Calculations on NaGaSiO4 (space group I-4) with r²SCAN yield a mean atomic volume of 13 Å³/atom.